Calculated properties

Ca2Ag6Zn (space group P-3m1, #164)
functional: PBEsol
cell volume V: 179.1 Å³
number of atoms in the cell: 9
volume per atom: 19.90 Å³